Simulation summary

crystal & space group & system & method & electronic heat capacity coefficient γ [mJ/(mol K²)] \\
\hline
ordered Ta$_{0.5}$Nb$_{0.5}$S$_2$ & P2/m, No. 10 & - & PBEsol+DMFT & 3.630 \\
Ti$_2$Co$_4$CuRh & P4/mmm, No. 123 & - & PBEsol+DMFT & 33.656 \\
ZrNi$_4$Sn & F$\bar{4}$3m, No. 216 & - & PBEsol+DMFT & 21.774 \\
Ba$_2$Mg$_4$CoPt & Amm2, No. 38 & 44% unlike-species pairs, Amm2 ordering & PBEsol+DMFT & 20.808 \\